r2SCAN+rVV10 predicts that NdYbSe3 (Cmcm) has a density of states at the Fermi level of 0.31 per eV per atom, a band-structure Sommerfeld coefficient γ_band of 3.65 mJ/(mol K²), a ρ_calc of 7.05 g/cc and a net moment μ_net not counting the neodymium 4f electrons of 0.00 μB per formula unit.
DFT (r2SCAN) predicts that melt-quenched amorphous W0.5Nb0.12B0.38 (remark: a learned potential made the glass) has a density of states at the Fermi level of 0.41 per eV per atom and a bare electronic specific heat coefficient of 1.15 ×10⁻⁴ k_B/K per atom.